Stillinger-Weber (force field) predicts that CdZnTe2 (space group P3m1, No. 156) has a unit cell volume of 124.1 Å³ and a number of formula units Z of 1.
DFT-r2SCAN gives Sn2Pb3Si3 (space group Amm2, No. 38) a volume of the unit cell of 499.6 Å³ and a number of atoms in the cell of 16.
DFT (LDA) predicts that Ge2STe (space group Cm, No. 8) has a unit cell volume of 179.7 Å³, a number of formula units Z of 2 and a volume per atom of 22.46 Å³.
DFT (LDA) predicts that GaAl2BP4 (space group Pmm2, No. 25) has a cell volume V of 140.5 Å³ and a number of atoms in the cell of 8.
DFT-r2SCAN predicts that GdB2C2 (space group P4/mbm, No. 127) has a volume of the conventional unit cell of 104.7 Å³ and a number of atoms in the cell of 10.
HSEsol predicts that NaHgSb (space group P63/mmc, No. 194) has a unit cell volume of 170.7 Å³ and a number of formula units Z of 2.
PET-MAD-S 1.6 (machine-learned potential) gives L12 Mg3In (space group Pm-3m) a volume of the unit cell of 88.70 Å³ and a number of formula units Z of 1.
DFT-r2SCAN gives Nb4Ru5Al (space group P4/mmm, No. 123) a unit cell volume (10 atoms) of 153.2 Å³.
r2SCAN+rVV10 gives Mo4S3SeTe4 (space group P3m1) a unit cell volume of 260.0 Å³ and a number of formula units Z of 1.
LAK predicts that TiV2Cr (space group Fm-3m, No. 225) has a volume of the conventional unit cell of 225.0 Å³ and a number of formula units Z of 4.
PET-OMat-S (machine-learned potential) gives CoRh7 (space group Fm-3m, No. 225) (remark: not the ground state) a cell volume V (32 atoms) of 439.6 Å³ and a volume per atom of 13.74 Å³.
DFT-r2SCAN predicts that Mn2RuC6N6 (space group P-31m, No. 162) (remark: not the ground state) has a cell volume V of 212.4 Å³ and a number of atoms in the cell of 15.